First-principles data

We ran r2SCAN+U on CrNb2O6 in P42/mnm and found that its entropy of lattice vibrations at 50 K is 6.3 J/(mol K), its entropy of lattice vibrations at 100 K is 30.6 J/(mol K), its entropy of lattice vibrations at 200 K is 95.4 J/(mol K), its entropy of lattice vibrations at 298 K is 155.7 J/(mol K), its entropy of lattice vibrations at 600 K is 290.7 J/(mol K) and its entropy of lattice vibrations at 1000 K is 399.6 J/(mol K).
We ran r²SCAN on Ga1 K3 O3 in C2/m and found that its entropy of lattice vibrations at 50 K is 20.3 J/(mol K), its entropy of lattice vibrations at 100 K is 66.5 J/(mol K), its entropy of lattice vibrations at 200 K is 144.2 J/(mol K), its entropy of lattice vibrations at 298 K is 200.9 J/(mol K), its entropy of lattice vibrations at 600 K is 313.6 J/(mol K) and its entropy of lattice vibrations at 1000 K is 400.4 J/(mol K).
When Cs2 Ge2 Hg3 S8 in P-1 is calculated with r2SCAN+rVV10, the entropy of lattice vibrations at 50 K is 134 J/(mol K), the entropy of lattice vibrations at 100 K is 268 J/(mol K), the entropy of lattice vibrations at 200 K is 462 J/(mol K), the entropy of lattice vibrations at 298 K is 596 J/(mol K), the entropy of lattice vibrations at 600 K is 844 J/(mol K) and the entropy of lattice vibrations at 1000 K is 1034 J/(mol K).
We ran r²SCAN on Nb1 O4 Ru1 in I41md and found that its entropy of lattice vibrations at 50 K is 4.2 J/(mol K), its entropy of lattice vibrations at 100 K is 20.4 J/(mol K), its entropy of lattice vibrations at 200 K is 63.0 J/(mol K), its entropy of lattice vibrations at 298 K is 102.6 J/(mol K), its entropy of lattice vibrations at 600 K is 191.4 J/(mol K) and its entropy of lattice vibrations at 1000 K is 264.0 J/(mol K).
When ordered Hg0.75Zn0.25S in P-43m is calculated with r2SCAN+rVV10, the entropy of lattice vibrations at 50 K is 20.2 J/(mol K), the entropy of lattice vibrations at 100 K is 37.6 J/(mol K), the entropy of lattice vibrations at 200 K is 63.6 J/(mol K), the entropy of lattice vibrations at 298 K is 81.4 J/(mol K), the entropy of lattice vibrations at 600 K is 115.0 J/(mol K) and the entropy of lattice vibrations at 1000 K is 140.2 J/(mol K).
When ordered LiTa0.125Nb0.875O3 in R3 is calculated with r²SCAN, the entropy of lattice vibrations at 50 K is 3.0 J/(mol K), the entropy of lattice vibrations at 100 K is 16.5 J/(mol K), the entropy of lattice vibrations at 200 K is 53.0 J/(mol K), the entropy of lattice vibrations at 298 K is 87.0 J/(mol K), the entropy of lattice vibrations at 600 K is 161.0 J/(mol K) and the entropy of lattice vibrations at 1000 K is 221.5 J/(mol K).
We ran r²SCAN on BaAl(BO3)F2 in P63/m and found that its entropy of lattice vibrations at 50 K is 12.8 J/(mol K), its entropy of lattice vibrations at 100 K is 44.0 J/(mol K), its entropy of lattice vibrations at 200 K is 103.2 J/(mol K), its entropy of lattice vibrations at 298 K is 152.8 J/(mol K), its entropy of lattice vibrations at 600 K is 263.2 J/(mol K) and its entropy of lattice vibrations at 1000 K is 356.8 J/(mol K).
When 4H-tin diselenide (SnSe2) is calculated with r2SCAN+rVV10, the entropy of lattice vibrations at 50 K is 15.6 J/(mol K), the entropy of lattice vibrations at 100 K is 43.8 J/(mol K), the entropy of lattice vibrations at 200 K is 86.7 J/(mol K), the entropy of lattice vibrations at 298 K is 114.9 J/(mol K), the entropy of lattice vibrations at 600 K is 165.9 J/(mol K) and the entropy of lattice vibrations at 1000 K is 204.0 J/(mol K). In the lab, SnSe2 (P-3m1) shows a standard entropy of 118 J/(mol K) (298 K).
When CsPaF6 in R-3 is calculated with r²SCAN, the entropy of lattice vibrations at 50 K is 58.4 J/(mol K), the entropy of lattice vibrations at 100 K is 127.2 J/(mol K), the entropy of lattice vibrations at 200 K is 224.8 J/(mol K), the entropy of lattice vibrations at 298 K is 292.0 J/(mol K), the entropy of lattice vibrations at 600 K is 421.6 J/(mol K) and the entropy of lattice vibrations at 1000 K is 521.6 J/(mol K).
When Ca1 F8 Hf1 Li2 in I-4 is calculated with r²SCAN, the entropy of lattice vibrations at 50 K is 16 J/(mol K), the entropy of lattice vibrations at 100 K is 59 J/(mol K), the entropy of lattice vibrations at 200 K is 162 J/(mol K), the entropy of lattice vibrations at 298 K is 252 J/(mol K), the entropy of lattice vibrations at 600 K is 439 J/(mol K) and the entropy of lattice vibrations at 1000 K is 587 J/(mol K).
When In1 Ir1 O8 Sc2 in Cmmm is calculated with r²SCAN, the entropy of lattice vibrations at 50 K is 13 J/(mol K), the entropy of lattice vibrations at 100 K is 53 J/(mol K), the entropy of lattice vibrations at 200 K is 145 J/(mol K), the entropy of lattice vibrations at 298 K is 227 J/(mol K), the entropy of lattice vibrations at 600 K is 407 J/(mol K) and the entropy of lattice vibrations at 1000 K is 553 J/(mol K).
We ran r²SCAN on C1 O8 Rb3 V1 in Cm and found that its entropy of lattice vibrations at 50 K is 51 J/(mol K), its entropy of lattice vibrations at 100 K is 127 J/(mol K), its entropy of lattice vibrations at 200 K is 247 J/(mol K), its entropy of lattice vibrations at 298 K is 335 J/(mol K), its entropy of lattice vibrations at 600 K is 520 J/(mol K) and its entropy of lattice vibrations at 1000 K is 673 J/(mol K).
When ScZr3Sb2 in I4mm is calculated with r²SCAN, the entropy of lattice vibrations at 50 K is 21.6 J/(mol K), the entropy of lattice vibrations at 100 K is 72.6 J/(mol K), the entropy of lattice vibrations at 200 K is 156.0 J/(mol K), the entropy of lattice vibrations at 298 K is 211.8 J/(mol K), the entropy of lattice vibrations at 600 K is 313.2 J/(mol K) and the entropy of lattice vibrations at 1000 K is 389.4 J/(mol K).
When As4 Se8 Si1 in F-43m is calculated with r2SCAN+rVV10, the entropy of lattice vibrations at 50 K is 79 J/(mol K), the entropy of lattice vibrations at 100 K is 203 J/(mol K), the entropy of lattice vibrations at 200 K is 385 J/(mol K), the entropy of lattice vibrations at 298 K is 504 J/(mol K), the entropy of lattice vibrations at 600 K is 724 J/(mol K) and the entropy of lattice vibrations at 1000 K is 889 J/(mol K).
We ran r2SCAN+U on Ba1 Fe1 Ni3 O8 in C2/m and found that its entropy of lattice vibrations at 50 K is 18 J/(mol K), its entropy of lattice vibrations at 100 K is 53 J/(mol K), its entropy of lattice vibrations at 200 K is 138 J/(mol K), its entropy of lattice vibrations at 298 K is 220 J/(mol K), its entropy of lattice vibrations at 600 K is 410 J/(mol K) and its entropy of lattice vibrations at 1000 K is 566 J/(mol K).
When ordered In0.25Al0.75N in Cm is calculated with r²SCAN, the entropy of lattice vibrations at 50 K is 1.0 J/(mol K), the entropy of lattice vibrations at 100 K is 4.6 J/(mol K), the entropy of lattice vibrations at 200 K is 15.2 J/(mol K), the entropy of lattice vibrations at 298 K is 26.2 J/(mol K), the entropy of lattice vibrations at 600 K is 53.4 J/(mol K) and the entropy of lattice vibrations at 1000 K is 77.0 J/(mol K).
We ran r²SCAN on Al9 Ba1 Fe2 in P6/mmm and found that its entropy of lattice vibrations at 50 K is 22 J/(mol K), its entropy of lattice vibrations at 100 K is 82 J/(mol K), its entropy of lattice vibrations at 200 K is 212 J/(mol K), its entropy of lattice vibrations at 298 K is 313 J/(mol K), its entropy of lattice vibrations at 600 K is 510 J/(mol K) and its entropy of lattice vibrations at 1000 K is 660 J/(mol K).
We ran r2SCAN+rVV10 on Cs2 Na1 P2 Sc1 in Ibam and found that its entropy of lattice vibrations at 50 K is 40.8 J/(mol K), its entropy of lattice vibrations at 100 K is 96.6 J/(mol K), its entropy of lattice vibrations at 200 K is 178.2 J/(mol K), its entropy of lattice vibrations at 298 K is 232.8 J/(mol K), its entropy of lattice vibrations at 600 K is 334.2 J/(mol K) and its entropy of lattice vibrations at 1000 K is 409.8 J/(mol K).
We ran r²SCAN on Ag1 F6 Ti1 in P-1 and found that its entropy of lattice vibrations at 50 K is 24.0 J/(mol K), its entropy of lattice vibrations at 100 K is 69.6 J/(mol K), its entropy of lattice vibrations at 200 K is 150.4 J/(mol K), its entropy of lattice vibrations at 298 K is 212.8 J/(mol K), its entropy of lattice vibrations at 600 K is 338.4 J/(mol K) and its entropy of lattice vibrations at 1000 K is 437.6 J/(mol K).
We ran r²SCAN on sulphohalite (Na6(SO4)2ClF) and found that its entropy of lattice vibrations at 50 K is 29 J/(mol K), its entropy of lattice vibrations at 100 K is 117 J/(mol K), its entropy of lattice vibrations at 200 K is 281 J/(mol K), its entropy of lattice vibrations at 298 K is 405 J/(mol K), its entropy of lattice vibrations at 600 K is 666 J/(mol K) and its entropy of lattice vibrations at 1000 K is 880 J/(mol K).
We ran r2SCAN+rVV10 on ordered Sn0.25Ge0.75S in Pm and found that its entropy of lattice vibrations at 50 K is 9.8 J/(mol K), its entropy of lattice vibrations at 100 K is 25.6 J/(mol K), its entropy of lattice vibrations at 200 K is 51.6 J/(mol K), its entropy of lattice vibrations at 298 K is 69.6 J/(mol K), its entropy of lattice vibrations at 600 K is 103.0 J/(mol K) and its entropy of lattice vibrations at 1000 K is 128.2 J/(mol K).
We ran r²SCAN on Ge1 S4 Zn2 in I-42m and found that its entropy of lattice vibrations at 50 K is 20.3 J/(mol K), its entropy of lattice vibrations at 100 K is 63.0 J/(mol K), its entropy of lattice vibrations at 200 K is 141.4 J/(mol K), its entropy of lattice vibrations at 298 K is 200.2 J/(mol K), its entropy of lattice vibrations at 600 K is 315.0 J/(mol K) and its entropy of lattice vibrations at 1000 K is 402.5 J/(mol K).
We ran r²SCAN on ordered PtSe0.25S0.75 in P-4m2 and found that its entropy of lattice vibrations at 50 K is 6.8 J/(mol K), its entropy of lattice vibrations at 100 K is 19.6 J/(mol K), its entropy of lattice vibrations at 200 K is 41.8 J/(mol K), its entropy of lattice vibrations at 298 K is 58.4 J/(mol K), its entropy of lattice vibrations at 600 K is 91.0 J/(mol K) and its entropy of lattice vibrations at 1000 K is 116.0 J/(mol K).
When Cr1 Mg2 O8 V3 in R-3 is calculated with r2SCAN+U, the entropy of lattice vibrations at 50 K is 6 J/(mol K), the entropy of lattice vibrations at 100 K is 31 J/(mol K), the entropy of lattice vibrations at 200 K is 116 J/(mol K), the entropy of lattice vibrations at 298 K is 204 J/(mol K), the entropy of lattice vibrations at 600 K is 409 J/(mol K) and the entropy of lattice vibrations at 1000 K is 578 J/(mol K).